First-principles data

SrBC₂ in Pnma, #62
functional: r²SCAN+rVV10
G-modulus: 49 GPa
modulus of elasticity in tension: 125 GPa

NdAsSe in Imm2, #44
functional: r²SCAN+rVV10
G-modulus: 49 GPa
modulus of elasticity in tension: 121 GPa